{"compound": "CuCoOS", "space_group": "Cm", "method": "PBEsol", "unit cell volume (Z = 2) [Å³]": 106.4}
{"compound": "AgPS3", "space_group": "Immm, #71", "method": "HSE06", "unit cell volume (20 atoms) [Å³]": 540.3, "volume per atom [Å³]": 27.01}
{"compound": "Ba2ORbSb", "space_group": "P4/mmm, #123", "method": "r2SCAN", "unit cell volume [Å³]": 160.4, "number of formula units Z": 1, "volume per atom [Å³]": 32.07}
{"compound": "LuOsPd", "space_group": "P1, #1", "method": "r2SCAN", "unit cell volume [Å³]": 693.4, "number of formula units Z": 13}
{"compound": "CrI6Mg2", "space_group": "C2/m, #12", "method": "r²SCAN+rVV10", "unit cell volume [Å³]": 609.8, "number of formula units Z": 2}
{"compound": "InMnSi", "space_group": "P4/nmm, #129", "method": "r2SCAN", "unit cell volume (Z = 2) [Å³]": 100.2}
{"compound": "LaNbO4", "space_group": "I41/amd", "method": "r2SCAN", "unit cell volume (Z = 4) [Å³]": 395.4}
{"compound": "La2NiPdSb2", "space_group": "P-6m2, #187", "method": "r2SCAN", "unit cell volume (6 atoms) [Å³]": 148.6}
{"compound": "As4Ir4Se3Te", "space_group": "R3, #146", "method": "HSE06", "unit cell volume (hexagonal axes) [Å³]": 649.1, "number of formula units Z": 3}
{"compound": "NbO3Rb", "space_group": "R3m, #160", "method": "PBEsol", "unit cell volume (hexagonal axes, Z = 3) [Å³]": 201.4}
{"compound": "CSi3", "space_group": "I-42d, #122", "method": "HSE06+D3", "unit cell volume [Å³]": 225.1, "number of formula units Z": 4}
{"compound": "Al4Pd2ScY", "space_group": "Amm2, #38", "method": "r2SCAN", "unit cell volume [Å³]": 289.6, "number of formula units Z": 2}
{"compound": "CdSSeTeZn2", "space_group": "Cm, #8", "method": "r2SCAN", "unit cell volume (Z = 4) [Å³]": 609.7}
{"compound": "Al2SnZn2", "space_group": "I4/mmm, #139", "method": "r2SCAN", "unit cell volume (10 atoms) [Å³]": 185.2}
{"compound": "Bi2Na2S3Te", "space_group": "Cm, #8", "method": "PBE", "unit cell volume (16 atoms) [Å³]": 426.9}
{"compound": "O5Sr2Ti2", "space_group": "P4/mmm, #123", "method": "r2SCAN", "unit cell volume (9 atoms) [Å³]": 118.9}
{"compound": "La2P4Rh3Ru", "space_group": "P-4m2, #115", "method": "r2SCAN", "unit cell volume (10 atoms) [Å³]": 169.1}
{"compound": "AlAsGaN", "space_group": "Pmn2_1, #31", "method": "PBEsol", "unit cell volume (Z = 2) [Å³]": 123.9, "volume per atom [Å³]": 15.48}
{"compound": "InScZn", "space_group": "F-43m, #216", "method": "HSE06", "unit cell volume (12 atoms) [Å³]": 258.7}
{"compound": "Ca2GaSi", "space_group": "Amm2, #38", "method": "rev-vdW-DF2", "unit cell volume [Å³]": 200.1, "number of formula units Z": 2, "volume per atom [Å³]": 25.01}
{"compound": "KRaAs", "space_group": "F-43m", "method": "r²SCAN+rVV10", "unit cell volume [Å³]": 494.2, "number of formula units Z": 4}
{"compound": "Si2Te3S", "space_group": "C2", "method": "LDA", "unit cell volume (12 atoms) [Å³]": 342.0, "volume per atom [Å³]": 28.50}
{"compound": "NaUN4", "space_group": "R-3m", "method": "HSE06", "unit cell volume (hexagonal axes, 18 atoms) [Å³]": 237.5, "volume per atom [Å³]": 13.20}
{"compound": "CuO6V2", "space_group": "P-1, #2", "method": "PBEsol", "unit cell volume [Å³]": 113.9, "number of formula units Z": 1, "volume per atom [Å³]": 12.66}
{"compound": "rock-salt CTa", "method": "LDA", "unit cell volume [Å³]": 85.83, "number of formula units Z": 4, "volume per atom [Å³]": 10.73}
{"compound": "CGeSi2", "space_group": "P3m1, #156", "method": "PBE", "unit cell volume [Å³]": 127.8, "number of atoms in the cell": 8}
{"compound": "HfZrW2O10", "space_group": "P1", "method": "CHGNet 0.3.0+D3(BJ) (machine-learned potential)", "unit cell volume [Å³]": 176.4, "number of formula units Z": 1}
{"compound": "CoGaGe", "space_group": "Pnma, #62", "method": "r2SCAN", "unit cell volume (Z = 4) [Å³]": 172.4, "volume per atom [Å³]": 14.37}
{"compound": "CoO6P2", "space_group": "P-31m, #162", "method": "PBEsol", "remark": "not the ground state", "unit cell volume (Z = 1) [Å³]": 77.16, "volume per atom [Å³]": 8.573}
{"compound": "AuSn", "space_group": "Pm-3m, #221", "method": "r2SCAN", "unit cell volume (Z = 1) [Å³]": 43.36, "volume per atom [Å³]": 21.68}
{"compound": "BIn2Sb3", "space_group": "P3m1, #156", "method": "HSE12", "unit cell volume (12 atoms) [Å³]": 347.9}
{"compound": "BrCl3H8La4", "space_group": "Pm, #6", "method": "BEEF-vdW", "unit cell volume [Å³]": 297.8, "number of formula units Z": 1, "volume per atom [Å³]": 18.61}